| Compound | Symmetry | Method | Mean atoms-in-molecules (AIM) basin volume for Ag [Å3] | Mean atoms-in-molecules (AIM) basin volume for Au [Å3] |
|---|---|---|---|---|
| AgAu | I41/amd | r²SCAN | 15.8 | 19.0 |